Simulation summary

## CrV2CN2 (space group No. 139)
PBEsol+SOC results
remark: not the ground state
net moment: 1.13 μB/formula unit

## Ag2ZnRuO4 (space group No. 12)
DFT (r2SCAN) results
remark: the magnetic order is undecided
net moment: 0.00 μB/formula unit

## Sm3Fe4ThO12 (space group No. 1)
hybrid DFT (HSE06) results
remark: 4f moments left out
net moment: 1.0 μB/formula unit

## Cs2KVF6 (space group Fm-3m)
DFT (PBEsol) results
net moment: 2.0 μB/formula unit

## Ru4GeSi (space group P-6m2)
DFT (r2SCAN) results
remark: another spin order may be lower
net moment: 2.49 μB/formula unit

## Co2NS4 (space group No. 29)
r²SCAN+rVV10 results
remark: the magnetic order is undecided
net moment: 2.00 μB/formula unit

## InCrO3 (space group No. 161)
DFT-LDA results
net moment: 3.0 μB/formula unit

## NaLiTa2N4 (space group R-3m)
DFT (r2SCAN) results
net moment: 0.00 μB/formula unit

## Hf3ZrCo2 (space group No. 42)
DFT (r2SCAN) results
net moment: 0.00 μB/formula unit

## Ti2CoNi (space group No. 123)
DFT (r2SCAN) results
net moment: 0.00 μB/formula unit

## Hf3Ti2Ga3H (space group No. 193)
DFT (r2SCAN) results
net moment: 0.00 μB/formula unit

## Au2RuTe3 (space group No. 162)
r²SCAN+rVV10 results
net moment: 0.00 μB/formula unit